| Crystal | Symmetry | Method | Real part of the dielectric function at 633 nm | Imaginary part of the relative permittivity at 633 nm |
|---|---|---|---|---|
| Y₆SiP₂Te₃ | #12 | r²SCAN+rVV10 | 6.4 | 7.8 |
| Sc2Cu4Be3 | Fmmm | r2SCAN meta-GGA | -6.4 | 12 |
| Y4PtSe3 | I4/mmm | r2SCAN meta-GGA | 2.2 | 7.5 |
| MgRuSb | Pnma | r2SCAN meta-GGA | 5.5 | 15 |
| Pd₆LaSi₆ | #72 | r2SCAN meta-GGA | 4.6 | 19 |
| Hf4Fe5Al | P4/mmm | r2SCAN meta-GGA | 4.9 | 20 |
| Ag₂IrLa₈ | #12 | r2SCAN meta-GGA | -11 | 22 |
| AlTa₃B₈ | #191 | r2SCAN meta-GGA | -6.1 | 23 |